rhombohedral TeSe₂ (R3̄m, #166) by r²SCAN+rVV10 → unit cell volume (hexagonal axes) 252.3 Å³, number of atoms in the cell 9
tetragonal RbKTc₂O₈ (I4̄, #82) by PBEsol → unit cell volume 423.7 Å³, number of formula units Z 2
PdO2F (C2221) by LDA → unit cell volume (16 atoms) 171.0 Å³, volume per atom 10.68 Å³
monoclinic YBiO₄ (C2/c, #15) by r2SCAN → unit cell volume 316.5 Å³, number of formula units Z 4, volume per atom 13.19 Å³
cubic Ba₂TbSbO₆ (Fm3̄m, #225) by r2SCAN → unit cell volume (Z = 4) 605.6 Å³, volume per atom 15.14 Å³
tetragonal Ti₄Ag₃ (I4/mmm, #139) by GAM → unit cell volume 252.0 Å³, number of formula units Z 2
rhombohedral SrAl₂HfO₆ (R32, #155) by SevenNet-0 (machine-learned potential) → unit cell volume (hexagonal axes) 312.5 Å³, number of formula units Z 3
hexagonal InZr₄N₃ (P6₃/mmc, #194) by PBEsol → unit cell volume (Z = 2) 229.9 Å³